Ir7Ba2O18 (P-1, #2) was studied in DFT (r2SCAN), where its B/G ratio equals 2.04, its longitudinal sound velocity v_L equals 5.00 km/s, its speed of sound (transverse waves) equals 2.73 km/s, its mean sound speed equals 3.04 km/s, its Debye temperature equals 394 K and its minimal lattice thermal conductivity (k_min) equals 1.1 W/mK.

Within DFT (r2SCAN), Ba4La2Cu6O13 (Fmmm) is found to have a B/G ratio of 2.19, a longitudinal sound velocity v_L of 5.21 km/s, a speed of sound (transverse waves) of 2.78 km/s, a mean sound speed of 3.10 km/s, a Debye temperature of 378 K and a minimal lattice thermal conductivity (k_min) of 1.0 W/mK.

Within DFT (r2SCAN), AuPd7 (Fm-3m, #225) (remark: metallic, and in good metals electrons carry most of the heat) is found to have a B/G ratio of 3.35, a longitudinal sound velocity v_L of 4.42 km/s, a speed of sound (transverse waves) of 2.05 km/s, a mean sound speed of 2.30 km/s, a Debye temperature of 276 K and a minimal lattice thermal conductivity (k_min) of 0.77 W/mK.

Within r²SCAN+rVV10, DySI (Pmmn, #59) is found to have a B/G ratio of 1.44, a longitudinal sound velocity v_L of 2.85 km/s, a speed of sound (transverse waves) of 1.71 km/s, a mean sound speed of 1.89 km/s, a Debye temperature of 174 K and a minimal lattice thermal conductivity (k_min) of 0.33 W/mK.

Within DFT (r2SCAN), RhMgTeO6 (P-31c, #163) is found to have a B/G ratio of 1.98, a longitudinal sound velocity v_L of 6.27 km/s, a speed of sound (transverse waves) of 3.44 km/s, a mean sound speed of 3.84 km/s, a Debye temperature of 511 K and a minimal lattice thermal conductivity (k_min) of 1.5 W/mK.

GaAuAg2La4 (R-3m, #166) was studied in DFT (r2SCAN) (remark: metallic, and in good metals electrons carry most of the heat), where its B/G ratio equals 3.06, its longitudinal sound velocity v_L equals 3.29 km/s, its speed of sound (transverse waves) equals 1.57 km/s, its mean sound speed equals 1.77 km/s, its Debye temperature equals 175 K and its minimal lattice thermal conductivity (k_min) equals 0.39 W/mK.

Rb3GdB2O6 (P-3m1, #164) was studied in DFT (r2SCAN), where its B/G ratio equals 2.61, its longitudinal sound velocity v_L equals 4.07 km/s, its speed of sound (transverse waves) equals 2.05 km/s, its mean sound speed equals 2.29 km/s, its Debye temperature equals 269 K and its minimal lattice thermal conductivity (k_min) equals 0.70 W/mK.

Ta4LaO12 (Im-3m, #229) was studied in DFT (r2SCAN) (remark: metallic, and in good metals electrons carry most of the heat), where its B/G ratio equals 1.84, its longitudinal sound velocity v_L equals 7.20 km/s, its speed of sound (transverse waves) equals 4.04 km/s, its mean sound speed equals 4.50 km/s, its Debye temperature equals 550 K and its minimal lattice thermal conductivity (k_min) equals 1.4 W/mK.

Within r²SCAN+rVV10, RbBrCl2 (R-3m, #166) is found to have a B/G ratio of 2.08, a longitudinal sound velocity v_L of 2.91 km/s, a speed of sound (transverse waves) of 1.58 km/s, a mean sound speed of 1.76 km/s, a Debye temperature of 170 K and a minimal lattice thermal conductivity (k_min) of 0.36 W/mK.

Within DFT (r2SCAN), Y2NiAuAl6 (P4mm) (remark: metallic, and in good metals electrons carry most of the heat) is found to have a B/G ratio of 2.03, a longitudinal sound velocity v_L of 5.54 km/s, a speed of sound (transverse waves) of 3.02 km/s, a mean sound speed of 3.37 km/s, a Debye temperature of 379 K and a minimal lattice thermal conductivity (k_min) of 0.92 W/mK.

Within DFT (r2SCAN), Sn3InBa (Cmcm, #63) (remark: metallic, and in good metals electrons carry most of the heat) is found to have a B/G ratio of 3.66, a longitudinal sound velocity v_L of 3.01 km/s, a speed of sound (transverse waves) of 1.35 km/s, a mean sound speed of 1.52 km/s, a Debye temperature of 143 K and a minimal lattice thermal conductivity (k_min) of 0.32 W/mK.

Ba6Sb3As (P21/c, #14) was studied in r²SCAN+rVV10, where its B/G ratio equals 2.83, its longitudinal sound velocity v_L equals 2.84 km/s, its speed of sound (transverse waves) equals 1.39 km/s, its mean sound speed equals 1.56 km/s, its Debye temperature equals 130 K and its minimal lattice thermal conductivity (k_min) equals 0.24 W/mK.

SnIn2Pd2 (Pmmn, #59) was studied in DFT (r2SCAN) (remark: metallic, and in good metals electrons carry most of the heat), where its B/G ratio equals 3.06, its longitudinal sound velocity v_L equals 3.96 km/s, its speed of sound (transverse waves) equals 1.89 km/s, its mean sound speed equals 2.12 km/s, its Debye temperature equals 231 K and its minimal lattice thermal conductivity (k_min) equals 0.58 W/mK.

Within DFT (r2SCAN), Ta5Mn4P4 (I4/m) (remark: metallic, and in good metals electrons carry most of the heat) is found to have a B/G ratio of 1.71, a longitudinal sound velocity v_L of 5.58 km/s, a speed of sound (transverse waves) of 3.20 km/s, a mean sound speed of 3.55 km/s, a Debye temperature of 444 K and a minimal lattice thermal conductivity (k_min) of 1.2 W/mK.

Within DFT (r2SCAN), AlRuMnTa (F-43m, #216) (remark: metallic, and in good metals electrons carry most of the heat) is found to have a B/G ratio of 1.87, a longitudinal sound velocity v_L of 5.87 km/s, a speed of sound (transverse waves) of 3.28 km/s, a mean sound speed of 3.65 km/s, a Debye temperature of 450 K and a minimal lattice thermal conductivity (k_min) of 1.2 W/mK.

Pd8CaSr3 (R3m, #160) was studied in DFT (r2SCAN) (remark: metallic, and in good metals electrons carry most of the heat), where its B/G ratio equals 2.64, its longitudinal sound velocity v_L equals 4.19 km/s, its speed of sound (transverse waves) equals 2.10 km/s, its mean sound speed equals 2.36 km/s, its Debye temperature equals 259 K and its minimal lattice thermal conductivity (k_min) equals 0.64 W/mK.